First-principles data

CSi2 (space group C2/m) was studied in DFT-PBE, where its cell volume (Z = 4) equals 160.8 Å³.
Within DFT-r2SCAN, MnCo5Al4 (space group P4/mmm) is found to have a cell volume (10 atoms) of 113.9 Å³.
Within DFT-r2SCAN, Cu6Au3Ga (space group P2_1/m) is found to have a cell volume of 274.0 Å³ and a number of formula units Z of 2.
C4Cl3CoO4Si (space group R3) was studied in HSE06+D3(BJ), where its cell volume (hexagonal axes, 39 atoms) equals 749.5 Å³.
Within DFT-PBEsol, Cu2Cd2N (space group P4/mmm) (remark: doubtful: it relaxed to a cell whose proportions differ from the given one's by over 8%) is found to have a cell volume of 74.21 Å³ and a number of atoms in the cell of 5.
Ru2CoNi2Al5 (space group P4/mmm) was studied in DFT-r2SCAN, where its cell volume (10 atoms) equals 123.5 Å³.
Within DFT-r2SCAN, Ti3Nb3C4 (space group P-3m1) is found to have a cell volume (10 atoms) of 128.3 Å³.
Within r²SCAN+rVV10, AlGeSb (space group P-3m1) is found to have a cell volume of 164.8 Å³ and a number of formula units Z of 2.
Ca3Mg2Cu2As4 (space group P-3m1) was studied in PET-OMAD-S (machine-learned potential), where its cell volume equals 228.9 Å³, its number of formula units Z equals 1 and its volume per atom equals 20.81 Å³.
GdRu4Sn6 (space group I-42m) was studied in DFT-PBEsol, where its cell volume equals 455.5 Å³, its number of atoms in the cell equals 22 and its volume per atom equals 20.70 Å³.
Hf3Ir2AuAl3 (space group P-62m) was studied in DFT-r2SCAN, where its cell volume (Z = 1) equals 156.2 Å³.
ordered In0.25Ga0.75P (space group Amm2) was studied in PET-OMAD-S+D3(BJ) (machine-learned potential), where its cell volume equals 333.0 Å³ and its number of atoms in the cell equals 16.
Within r²SCAN+rVV10, Po3Se4 (space group P3_121) is found to have a cell volume (21 atoms) of 628.9 Å³.
V3CrMo (space group Cmcm) was studied in DFT-PBEsol, where its cell volume (Z = 4) equals 259.4 Å³.
Within DFT-PBEsol, BaZr5TlN (space group Pmmn) is found to have a cell volume (16 atoms) of 388.6 Å³ and a volume per atom of 24.29 Å³.
Within r²SCAN+rVV10, NaLaSn2S4 (space group I-4m2) is found to have a cell volume of 391.5 Å³, a number of formula units Z of 2 and a volume per atom of 24.47 Å³.
CdHg2Zn3Se6 (space group P3m1) was studied in PET-MAD-S 1.6+D3(BJ) (machine-learned potential), where its cell volume (Z = 1) equals 306.0 Å³ and its volume per atom equals 25.50 Å³.
CNCl (space group Pmmn) was studied in HSE06+D3, where its cell volume equals 122.8 Å³ and its number of formula units Z equals 2.
InSb (space group P4_2/mnm) was studied in r²SCAN+rVV10, where its cell volume (Z = 4) equals 293.7 Å³ and its volume per atom equals 36.72 Å³.
Mg2Ni2Si3 (space group C2/m) was studied in DFT-r2SCAN, where its cell volume (Z = 2) equals 194.2 Å³ and its volume per atom equals 13.87 Å³.
Within DFT-HSE06, CrNi3 (space group I4/mmm) (remark: doubtful) is found to have a cell volume (Z = 2) of 94.78 Å³.
Within TM, HfGe (space group Cmcm) is found to have a cell volume of 141.9 Å³ and a number of atoms in the cell of 8.
Within PBE+D3, In2GaAlP4 (space group Cm) is found to have a cell volume of 375.0 Å³ and a number of atoms in the cell of 16.
SiC (space group P-3m1) was studied in DFT-r2SCAN, where its cell volume (Z = 6) equals 126.6 Å³ and its volume per atom equals 10.55 Å³.